[DFT (PBE)] Rb4FeSbCl12 (P4/mmm): volume of the conventional unit cell (Z = 1) = 559.8 Å³, volume per atom = 31.10 Å³
[HSE06 hybrid DFT] tetragonal Mg4Mn4Si3Ge (I4mm) (remark: not the ground state; doubtful): conventional cell volume = 435.6 Å³, number of formula units Z = 2, volume per atom = 18.15 Å³
[r2SCAN meta-GGA] monoclinic CrSbS2 (C2/m): unit cell volume (Z = 2) = 167.9 Å³
[r2SCAN+rVV10] rhombohedral Cu3MnSeS3 (R3m): volume of the unit cell (hexagonal axes, 24 atoms) = 474.2 Å³
[rMS-RPBEl] rhombohedral zinc lead oxide ZnPbO3 (R32): unit cell volume (hexagonal axes, 30 atoms) = 386.0 Å³, volume per atom = 12.87 Å³
[DFT (PBE)] trigonal indium gallium aluminum nitride InGa3Al2N6 (P3m1): cell volume V (12 atoms) = 144.7 Å³
[DFT (PBE)] antifluorite lithium telluride (Fm-3m): unit cell volume = 276.5 Å³, number of atoms in the cell = 12
[r2SCAN meta-GGA] orthorhombic SrWO4 (strontium tungstate) (Cmcm): unit cell volume (24 atoms) = 400.8 Å³, volume per atom = 16.70 Å³
[r2SCAN+D3(BJ)] monoclinic TaTiVSnS8 (P2/m): unit cell volume = 242.7 Å³, number of atoms in the cell = 12
[OFR2] orthorhombic Hf2Zr2CN (Cmmm): volume of the unit cell = 191.8 Å³, number of formula units Z = 2, volume per atom = 15.99 Å³
[DFT (PBE)] rhombohedral indium gallium antimonide In5Ga2Sb7 (R3m): cell volume V (hexagonal axes) = 1472 Å³, number of atoms in the cell = 42
[MACE-MPA-0 (machine-learned potential)] monoclinic nickel gold telluride NiAuTe4 (P2/m): unit cell volume = 159.9 Å³, number of atoms in the cell = 6